Calculated properties

tetragonal CaMnSn (P4/nmm, no. 129), at 600 K by r2SCAN -> cubic force at classical thermal amplitudes (% of harmonic) 27, percent of heat-carrying phonon scattering due to four-phonon processes 12, coherences' conductivity κC as a percentage of total lattice thermal conductivity 5